Calculated properties

When CuCr₃O₈ (space group C2/m) is calculated with r2SCAN+U, the electron effective mass at 5° from [101̄] is 2.4 m_0, the electron effective mass me* along the b direction is 4.4 m_0 and the electron effective mass at 9° from [101] is 5.0 m_0.
We ran r2SCAN+rVV10 on KSrTbBr₆ (space group P3̄1c) and found that its conduction-band effective mass parallel to the ab plane is 2.5 m_0 and its conduction-band effective mass along c is 15 m_0.
We ran r2SCAN+U on RbNa₂CrO₄ (space group I4̄2m) and found that its conduction-band effective mass parallel to the ab plane is 4.5 m_0 and its conduction-band effective mass along c is 7.1 m_0.
We ran r2SCAN+rVV10 on C₃H₁₀CaCl₂N₂O₄ (space group P1̄) and found that its conduction-band effective mass along c is 4.8 m_0, its me* (16° from a*) is 7.9 m_0 and its me* at 17° from the (010) plane normal is 35 m_0.
When In(NH₃)(NH₂)F₂ (space group P2₁/c) is calculated with r2SCAN+rVV10, the effective mass of electrons at an angle of 9° to the crystallographic c axis is 0.47 m_0 and the conduction-band effective mass normal to that direction is 0.44 m_0.
When Ba₂TiTe₄ (space group P2₁/m) is calculated with r2SCAN+rVV10, the electron effective mass me* along the b direction is 1.1 m_0, the effective mass of electrons at an angle of 17° to the crystallographic c axis is 1.6 m_0 and the me* (17° from a*) is 7.5 m_0.
We ran r2SCAN+U on Na₂AlVF₇ (space group Imma) and found that its electron effective mass me* along the b direction is 0.59 m_0, its conduction-band effective mass along c is 0.60 m_0 and its effective mass of electrons along the crystallographic a axis is 0.61 m_0.
We ran r2SCAN+rVV10 on RbHgI (space group P4/nmm) and found that its conduction-band effective mass parallel to the ab plane is 0.33 m_0 and its conduction-band effective mass along c is 0.75 m_0.